| compound | symmetry | system | method | result |
|---|---|---|---|---|
| CdGa₄P₄S | R3m | at 300 K | r²SCAN | v_median of heat carriers along the axis of largest κ 2.1 km s⁻¹; median τ_ph (heat carriers, highest-κ direction) 49 ps |
| CuB2S4O16 | P-1 | at 300 K | r²SCAN | v_median of heat carriers along the axis of largest κ 1.8 km s⁻¹ |
| GeSiO4 | P3121 | at 300 K | r²SCAN | v_median of heat carriers along the axis of largest κ 2.7 km s⁻¹; median τ_ph (heat carriers, highest-κ direction) 13 ps |
| Au₂SnF₈ | P1̄ | at 300 K | r2SCAN+rVV10 | v_median of heat carriers along the axis of largest κ 1.3 km s⁻¹; median τ_ph (heat carriers, highest-κ direction) 4.4 ps |
| TiSn₂O₄ | P4₂/mbc | at 300 K | r²SCAN | v_median of heat carriers along the axis of largest κ 2.2 km s⁻¹; median τ_ph (heat carriers, highest-κ direction) 5.1 ps |
| KPrO₂ | R3̄m | at 300 K | r²SCAN | v_median of heat carriers along the axis of largest κ 2.3 km s⁻¹; median τ_ph (heat carriers, highest-κ direction) 5.7 ps |
| berlinite (aluminum phosphate) | - | at 300 K | r²SCAN | median v_g of heat-carrying phonons along the direction of lowest κ 2.2 km s⁻¹ |
| Ga₅P₃Se₃ | Pmm2 | at 600 K | r²SCAN | median v_g of heat-carrying phonons along the direction of lowest κ 1.7 km s⁻¹; median phonon lifetime (heat-carrying modes, minimum-κ direction) 29 ps |
| MnRhTeO₆ | P3̄1c | at 300 K | r2SCAN+U | median v_g of heat-carrying phonons along the direction of lowest κ 1.9 km s⁻¹; median phonon lifetime (heat-carrying modes, minimum-κ direction) 15 ps |
| Ba₂MgGa₂As₄ | C2/m | at 300 K | r2SCAN+rVV10 | median v_g of heat-carrying phonons along the direction of lowest κ 1.4 km s⁻¹; median phonon lifetime (heat-carrying modes, minimum-κ direction) 7.4 ps |
| gamma-palladium(II) chloride | - | at 600 K | r2SCAN+rVV10 | v_median of heat carriers along the axis of largest κ 2.5 km s⁻¹; median τ_ph (heat carriers, highest-κ direction) 3.2 ps |
| chromium antimony triselenide | P2₁/m | at 300 K | r2SCAN+rVV10 | median v_g of heat-carrying phonons along the direction of lowest κ 1.3 km s⁻¹; median phonon lifetime (heat-carrying modes, minimum-κ direction) 110 ps |